Simulation summary

crystal	symmetry	functional	real part of the refractive index for E ∥ a at 589 nm	refractive index for 589 nm light polarised parallel to the b-axis	refractive index at 589 nm for light polarized along c
orthorhombic InNH3F3	Aem2	r²SCAN+rVV10 shifted to the HSE06 gap	1.49	1.49	1.51